With r2SCAN+rVV10, we obtain for the (10-12) surface plane of YAl3Cl12 (#151) (terminated by Cl over 2 Cl and, on the other side, terminated by Cl over Cl and 2 Cl) an average surface formation energy of 0.20 J/m2, an offset of occupied surface levels above the VB edge of 1.03 eV, a depth of empty surface states below the conduction band minimum of 0.60 eV and an average isotropic surface stress (positive = tensile) of 0.0 N/m.

With r2SCAN, we obtain for Ba3NbF10 (#63) a mean on-site interatomic force constant (IFC) for Ba of 108 N/m, a mean on-site interatomic force constant (IFC) for Nb of 496 N/m and a mean on-site interatomic force constant (IFC) for F of 98 N/m.

With HSE06, we obtain for YAlO2S (P4mm) (on the lattice of BiAlO2S) a wavenumber of the lowest-lying optical phonon at the Brillouin zone centre (negative if imaginary) of 186.0 cm-1.

With HSE06+SOC, we obtain for electrons in the conduction band of ZnIn2SnSb4 (#121) a thermoelectric power (TEP) at room temperature with doping of 1e+18 per cubic centimetre of -86 μV K⁻¹, a thermoelectric power (TEP) at room temperature with doping of 1e+19 per cubic centimetre of -84 μV K⁻¹ and a thermoelectric power (TEP) at room temperature with doping of 1e+20 per cubic centimetre of -50 μV K⁻¹.

With HSE06, we obtain for the (001) surface plane of alpha-Zr2O(PO4)2 (terminated by ZrO3 over OP, from the bulk band edges) a valence band maximum below the vacuum level of 7.50 eV.

Calculations on Y2InS (#166) with r2SCAN+rVV10 yield a Vzz at the Y nucleus of 0.99 ×10²¹ V/m², an asymmetry parameter of the electric field gradient at Y of 0.00, a Vzz at the In nucleus of -26.4 ×10²¹ V/m², an asymmetry parameter of the electric field gradient at In of 0.00, an unsigned quadrupole coupling constant (QCC) of In of 492 MHz and a highest zero-field quadrupole resonance frequency of the In nuclei of 82.0 MHz.

Calculations on YAu2Zn2Ga2 (#166) with r2SCAN yield a mass density of 9.82 g/cc.

With HSE06, we obtain for interstitial H in SrLaGa3O7 (Cmm2) a charge-state transition level (+/−) referenced to the VBM of 3.87 eV and a charge-state transition level (+/−) under the CBM of 1.17 eV.

Calculations on LaPt2Ga2 (#139) with r2SCAN yield a La 5d partial density of states at the Fermi level per eV per La atom of 0.81, a La 4f partial density of states at the Fermi level per eV per La atom of 0.095, a Pt 5d partial density of states at the Fermi level per eV per Pt atom of 0.50, a Ga 4s partial density of states at the Fermi level per eV per Ga atom of 0.048 and a Ga 4p partial density of states at the Fermi level per eV per Ga atom of 0.44.

Calculations on RuO4 (#15) with HSE06+D3 (remark: doubtful) yield a direction-averaged hole mass mh (harmonic mean) of 4.371 m_0.

With HSE06, we obtain for K2U(BO3)2 (#166) a calculated energy gap of 2.93 eV.

Calculations on Sr4Pt (#221) with r2SCAN yield a Sr 4d partial density of states at the Fermi level per eV per Sr atom of 0.63 and a Pt 5d partial density of states at the Fermi level per eV per Pt atom of 0.070.

With PBEsol, we obtain for La4Zn3Ga (#166) a volume of 25.2 A^3/atom.

With HSE06, we obtain for Rb2MgMnH6 (#164) a calculated energy gap of 2.73 eV.

Calculations on cesium peroxide (011) [Immm] deposited on calcium cyanamide (11-20) [R-3m] with r2SCAN+rVV10 with HSE06 band edges yield a valence band offset ΔEv (positive if lower in CaCN2) of 1.38 eV and a conduction band offset ΔEc (positive if lower in CaCN2) of -0.24 eV.

With r2SCAN+rVV10, we obtain for CsAcS2 (#166) a bandgap pressure coefficient αP of -37.4 meV/GPa, a calculated volumetric deformation potential of the energy gap of 1.43 eV, a calculated volume deformation potential of the minimum direct band gap of 2.02 eV and a hydrostatic bulk modulus of 38.4 GPa.

Calculations on B7As3Sb4 (#146) ((0001) in-plane biaxial strain of -2.4%) with HSE06 yield a CBM effective mass of 0.31 m_0.

Calculations on BaPdCdGa (#160) (ε_[0001] = -2%, uniaxial) with PET-OMAD-S (machine-learned potential) yield a wavenumber of the lowest-lying optical phonon at the Brillouin zone centre (negative if imaginary) of 63.95 cm-1.

With HSE06, we obtain for Na2InRhCl6 (#146) (lattice parameters set to Na2LiRhCl6 values) a magnetic moment per atom of 0.20 Bohr magnetons per atom.

With PBEsol+SOC, we obtain for eta-AuSn4 (#68) an electron-phonon resistivity at 300 K of 31.0 μΩ-cm.

With r2SCAN, we obtain for Fe4Zn5 (#139) a Fe 3d partial density of states at the Fermi level per eV per Fe atom of 0.54 and a Zn 3d partial density of states at the Fermi level per eV per Zn atom of 0.009.

Calculations on an oxygen monovacancy in monoclinic BaSi2O5 (4e (0, 0.77, 0.25), under optimal growth conditions for forming this defect) with r2SCAN with HSE06 band edges (remark: further charges may be stable) yield an energy of defect formation with the Fermi level at the gap centre of 0.30 eV.

Calculations on MgHf2S4 (#12) with r2SCAN yield a C11 of 117 GPa, a C12 of 34.2 GPa, a C13 of 57.8 GPa, a C22 of 163 GPa, a C23 of 51.1 GPa and a C33 of 131 GPa.

Calculations on chromium substituting for tungsten in W3Te2Se4 (#187) (site 1a: 0 0 0) with r2SCAN+rVV10 with HSE06 band edges (remark: further charges may be stable) yield an unpaired electron count at charge +1 of 1, an unpaired electron count at charge 0 of 0.00 and an unpaired electron count at charge -1 of 1.